DFT results

amorphous tin zinc zirconium indium oxide (Zn/(Sn+Zn+Zr+In) = 0.29, Zr/(Sn+Zn+Zr+In) = 0.11, In/(Sn+Zn+Zr+In) = 0.09) / r2SCAN+rVV10 (remark: a learned potential made the glass) / harmonic heat capacity (500 K) 0.473 J/(g K) / harmonic heat capacity (600 K) 0.488 J/(g K)